DFT-r2SCAN gives GeSi$_3$ [P$\bar{4}$m2] (remark: signs depend on the cell's orientation) a piezoelectric constant e$_{15}$ of -0.02 C/m² and a piezoelectric constant e$_{31}$ of -0.02 C/m².

DFT-r2SCAN gives Fe 2p in Ca$_3$Fe$_3$N$_5$ [P$\bar{1}$] (reference: LaFePO, in space group 129) a core-level shift in the initial-state approximation of 1.04 eV.